Q: What does HSE06 give for CdZn₃Se₃Te (Pmm2, orthorhombic) (uniaxially strained by -1.2% along [010])?
A: The calculated band gap is 1.7 eV.

Q: What does r²SCAN+rVV10 give for Hf₂Te(001) deposited on TaN(10-11) (P-62m)?
A: The work of separation is 1.74 J/m², the shortest distance across is 2.23 Å and the contact potential is -0.63 eV.

Task: estimate the PBEsol result for PdB (Cmcm).
Answer: density of states within about 0.2 eV of the Fermi level 0.330 states/eV per atom and mean Fermi velocity 5.436 10⁵ m/s

Task: estimate the r2SCAN result for Li₂Mg₃Pt₂Ga (P-4m2, tetragonal).
Answer: calculated band gap 0.0 eV

Task: estimate the r2SCAN result for PtB (P-3m1).
Answer: resistivity rise at 300 K 0.38 % per K, resistivity at 77 K 2.3 μΩ cm, resistivity of 8nm wire along best of three axes at 300 K 31 μΩ cm, current weighted mean free path at 300 K 33 nm, Drude lifetime at 300 K 38 fs and electronic thermal conductivity by Wiedemann Franz at 300 K 63 W/(m K)

Q: What does r²SCAN+rVV10 give for Nd₇MnBr₁₂ (R-3, rhombohedral)?
A: The mean Bader charge (Nd) is 1.59 e, the mean Bader charge (Mn) is -2.24 e and the mean Bader charge (Br) is -0.74 e.

Q: What does r2SCAN give for Ca₂ZnGa (Fm-3m, cubic)?
A: The bulk modulus is 40 GPa.

Task: estimate the r²SCAN with spin–orbit coupling result for K2Mg2(SO4)3 (P213).
Answer: valence spin splitting 5 meV and conduction spin splitting 0.00 meV